Task: estimate the HSE06 result for Mg2Al3CrS8 (R-3m).
Answer: free path beyond which half of the heat is carried at 300 K by the Boltzmann equation in HSE06 89.4 nm and share of the heat-carrying phonons' scattering that is by four-phonon collisions at 300 K by the Boltzmann equation in HSE06 4.1 %